formula	symmetry	functional	result
tetragonal Ta4MoC4	I4/m	r²SCAN	plasma frequency ω_p 3.97 eV; root-mean-square Fermi velocity 5.42 ×10⁵ m/s; interconnect figure of merit ρλ 18.4 ×10⁻¹⁶ Ω m²; minimum unscreened plasma frequency 3.32 eV; max. plasma freq. 4.25 eV; product of bulk resistivity and mean free path (ρ_0λ) along the optimal axis 15.8 ×10⁻¹⁶ Ω m²
LaYCo2Sn2C	Cm	r²SCAN	cell volume per atom 20 A^3/atom
tetragonal TiMn2Co5	I4/mmm	r²SCAN	bulk modulus 147 GPa
orthorhombic SrLaAuTe3	Cmcm	r²SCAN+rVV10	a-axis hole effective mass 0.35 m₀; effective mass of holes in the c direction 0.79 m₀; hole effective mass along b 1.3 m₀